Compound, Space group, Functional, Result
Sr2MgAl3, No. 8, HSE06, cell volume 322.3 Å³; number of atoms in the cell 12
Hg2Nb3TeS6, No. 189, r2SCAN, cell volume V (Z = 1) 249.0 Å³
3C-aluminium nitride, -, r2SCAN, cell volume V 83.28 Å³; number of formula units Z 4
CdZnO2, No. 156, r2SCAN, unit cell volume 167.0 Å³; number of formula units Z 3
PbCdI4, Pnma, r2SCAN+rVV10, cell volume V 1013 Å³; number of atoms in the cell 24
Hf4PdN2, Cmcm, r2SCAN, cell volume (Z = 4) 423.1 Å³; volume per atom 15.11 Å³
Rh2PdAuNi4Ge4, No. 107, HSEsol, unit cell volume 310.3 Å³; number of atoms in the cell 24
TaPdGeSi, No. 31, HSE06, conventional cell volume (8 atoms) 127.6 Å³; volume per atom 15.95 Å³
Mg2STe, No. 8, MS0, unit-cell volume 223.2 Å³; number of formula units Z 2; volume per atom 27.90 Å³
Y4Pd2Ag, No. 166, PET-OMat-S (machine-learned potential), "unit cell volume (hexagonal axes, Z = 3) 524.1 Å³"
beta-quartz germanium(IV) oxide, No. 180, MACE-MPA-0 (machine-learned potential), unit cell volume (9 atoms) 150.9 Å³
Re3As7, Im-3m, r2SCAN, unit cell volume (Z = 4) 680.0 Å³